Al4BSb5 (I-4m2) / DFT-PBEsol / volume of the conventional unit cell 538.1 Å³ / number of atoms in the cell 20
WY2O6 (P212121) / DFT-HSE06 / volume of the conventional unit cell 466.2 Å³ / number of atoms in the cell 36
PbSe (Pm-3m) / GFN1-xTB (tight binding) / volume of the conventional unit cell 45.44 Å³ / number of atoms in the cell 2
TiZr2N4 (Pna21) / DFT-r2SCAN / volume of the conventional unit cell 635.6 Å³ / number of atoms in the cell 56
Zn2Co2Ge (P-3m1) / DFT-PBEsol / volume of the conventional unit cell (5 atoms) 65.71 Å³
Y3SnSe2 (C2/c) / DFT-r2SCAN / volume of the conventional unit cell (24 atoms) 628.6 Å³
ceria (CeO2) (Fm-3m) / SCAN / volume of the conventional unit cell (Z = 4) 160.4 Å³
NbTi2C2Si (P63mc) / N12 / volume of the conventional unit cell (Z = 2) 141.3 Å³
GaKTl2F6 (Fm-3m) / SevenNet-l3i5 (machine-learned potential) / volume of the conventional unit cell 720.4 Å³ / number of formula units Z 4
RhW2Ta3 (P4/mmm) / HISS / volume of the conventional unit cell 98.43 Å³ / number of atoms in the cell 6 / volume per atom 16.40 Å³
ZrHfCN (R3m) / r2SCAN+rVV10 / volume of the conventional unit cell (hexagonal axes) 146.9 Å³ / number of atoms in the cell 12
B2 IrHf / PET-OMat-S (machine-learned potential) / volume of the conventional unit cell (Z = 1) 35.30 Å³